With PET-OMat-S (machine-learned potential), we obtain for Ir3Ni2Cu (P4mm) a bulk modulus of 231 GPa.

Calculations on aluminum phosphate (P2_1) with DFT-r2SCAN yield a bulk modulus of 17 GPa. In experiments on AlPO4 (α-quartz type, P3121), the bulk modulus is 29.3 GPa (298 K, adiabatic, Hill average from single-crystal constants, ultrasonic pulse).

With DFT-r2SCAN, we obtain for ThWO4(TeO3) (P2_1/c) a bulk modulus of 101 GPa.

With DFT-r2SCAN, we obtain for Ag3SiS4 (Pmn2_1) a bulk modulus of 56 GPa.

Calculations on titanite (calcium titanium silicate) (C2/c) with HSEsol yield a bulk modulus of 141 GPa. Measurements on it find a bulk modulus of 131.4 GPa (titanite A2/a, isothermal, high-pressure A2/a phase, fit to data above 3.6 GPa, K' fixed at 4, high-pressure X-ray diffraction).

Calculations on MoTi4N5 (I4/mmm) with DFT-r2SCAN yield a bulk modulus of 307 GPa.

Calculations on CuAuBe2 (Fm-3m) with DFT-r2SCAN yield a bulk modulus of 160 GPa.

With DFT-r2SCAN, we obtain for Fe3RuAl4 (I4/mmm) a bulk modulus of 140 GPa.

With DFT-HSE06, we obtain for Sr2Sn3O8 (C2/m) a bulk modulus of 115 GPa.

With DFT-r2SCAN, we obtain for Mg2IrBi (P4/mmm) a bulk modulus of 65 GPa.

Calculations on Zr5NbRh4 (P4/mmm) with DFT-r2SCAN yield a bulk modulus of 162 GPa.

With DFT-r2SCAN, we obtain for Ca10Al6Si13N30 (P1) a bulk modulus of 168 GPa.

With DFT-PBEsol, we obtain for rock-salt PbSe (Fm-3m) a bulk modulus of 54 GPa. Experiment gives PbSe (Fm-3m) a bulk modulus of 47.7 GPa (cubic, from elastic constants).

With DFT-r2SCAN, we obtain for Ag4Hf3S8 (P2_13) a bulk modulus of 63 GPa.

Calculations on HfMn2 (P6_3/mmc) with DFT-r2SCAN yield a bulk modulus of 93 GPa.

Calculations on Sc4AsSe4 (I4/m) with DFT-r2SCAN yield a bulk modulus of 67 GPa.

With DFT-PBEsol, we obtain for Ba3Mo2O7 (I4/mmm) a bulk modulus of 146 GPa.

Calculations on CaZn2Ga2 (I4/mmm) with DFT-r2SCAN yield a bulk modulus of 64 GPa.

Calculations on Ta4VSi3 (I4/mcm) with DFT-r2SCAN yield a bulk modulus of 225 GPa.

Calculations on SrAl2(P2O7)2 (P-1) with DFT-r2SCAN yield a bulk modulus of 93 GPa.

With DFT-r2SCAN, we obtain for Nb2NiRh (P4/mmm) a bulk modulus of 220 GPa.

With DFT-r2SCAN, we obtain for ZnBeSe2 (Pmn21) a bulk modulus of 71 GPa.

With DFT-r2SCAN, we obtain for Zr2Ta3W (R-3m) a bulk modulus of 170 GPa.

With DFT-r2SCAN, we obtain for HfFe4Cu (F-43m) a bulk modulus of 153 GPa.